First-principles data

HSE06 with spin–orbit coupling run on YInSeS (space group P-6m2), holes finished: Seebeck coefficient at 300 K (doping 1e+18 per cm³) = 339 μV/K, Seebeck coefficient at 300 K (doping 1e+19 per cm³) = 157 μV/K, Seebeck coefficient at 300 K (doping 1e+20 per cm³) = 44 μV/K